Simulation summary

Compound, Symmetry, Theory, Remark, Result
Ag16Cd8PdSi7O32, P1, DFT (r2SCAN), -, volume of the unit cell 859.5 Å³; number of atoms in the cell 64; volume per atom 13.43 Å³
monoclinic HgCsCl₃, #15, r2SCAN+rVV10, -, volume of the conventional unit cell 611.8 Å³; number of atoms in the cell 20; volume per atom 30.59 Å³
orthorhombic Mo₃CAs, #63, r2SCAN+SOC, -, unit cell volume (20 atoms) 272.8 Å³
orthorhombic TeO₂, #19, r2SCAN+rVV10, -, cell volume V (12 atoms) 174.5 Å³
LaY5Nb2O14, C2/m, DFT (PBE), -, volume of the unit cell (Z = 2) 596.8 Å³
monoclinic InAgTl₂Sb₂Te₂Se₄, #12, DFT (r2SCAN), -, unit-cell volume 684.0 Å³; number of atoms in the cell 24
tetragonal Sn₂ZnSr₂OS₆, #113, B3LYP, -, cell volume V (Z = 2) 629.8 Å³
orthorhombic In₄AgBa, #63, DFT (PBEsol), -, cell volume (24 atoms) 629.0 Å³; volume per atom 26.21 Å³
orthorhombic Rh₂Mo, #71, WC, -, conventional cell volume (Z = 2) 85.13 Å³
monoclinic Sn₃CaGeO₉, #5, DFT (r2SCAN), -, cell volume 402.9 Å³; number of atoms in the cell 28; volume per atom 14.39 Å³
monoclinic FeLu₄SbO₁₀, #6, r2SCAN+U, -, cell volume 798.1 Å³; number of formula units Z 4
monoclinic Sn₂P₃O₁₀, #8, MACE-MPA-0 (machine-learned potential), doubtful: it relaxed to a cell whose proportions differ from the given one's by over 8%, volume of the unit cell (30 atoms) 468.6 Å³